Calculated properties

r2SCAN run on Zr0.267Hf0.733C (space group Fm-3m), randomly mixed alloy finished: energy of formation = -1.1 eV per atom